Calculated properties

Compound	Symmetry	Theory	Result
VNi6Zn	P4/mmm	r2SCAN meta-GGA	quadrupole coupling size (Zn) 2.19 MHz; highest NQR line (Zn) 0.656 MHz
KEuBr3	R-3	r2SCAN+rVV10	distance to the next valence band of its spin 0.00 eV